Calculated properties

According to r²SCAN, with HSE06's ε∞, Gd3GaS6 in Cmc2_1, No. 36 has a max. k_t² of 0.1 %, a maximum longitudinal piezoelectric voltage coefficient of 12.1 mV m/N, a maximum piezoelectric energy-harvesting FOM (e31,f)²/(ε_0ε_r) of 0.4 GPa and a maximum thickness-shear electromechanical coupling coefficient k² of 0.3 %.